Simulation summary

According to DD-RSH-CAM, the neutral point defect Cu$_\text{Hf}$ in KCuHfS$_{3}$ [Cmcm] (simulation box of 36 atoms) has a maximum local spin moment of 0.785 Bohr magnetons. According to AMSET without the carriers' screening of phonons (r2SCAN's bands fitted to HSE06's, with spin-orbit coupling), ordered Mg$_{0.25}$Zn$_{0.75}$Te [I-42m] has a ratio of POP to total scattering rate for holes in the pristine crystal at T = 900 K of 93 %, a p-type power factor anisotropy at 900 K (AMSET, best-axis peak over worst-axis value at the same doping) of 1.1, a (S²σ)_max for hole doping along the highest-PF axis (AMSET, T = 900 K) of 16.4 μW/(cm K²), an electrical conductivity σ computed with AMSET for 10¹⁹ cm⁻³ hole doping at 900 K of 23 S/cm and a μ$_{h}$ (p = 10¹⁹ cm⁻³, 900 K, AMSET) of 14 cm² V⁻¹ s⁻¹. According to r²SCAN, Sc$_{2}$TaCo$_{3}$ [Cmmm] has a density of states at the Fermi level of 0.33 per eV per atom. According to r²SCAN, SrCu2 [I41/amd] has a Bader partial charge averaged over Sr sites of 1.34 e and a Bader partial charge averaged over Cu sites of -0.67 e.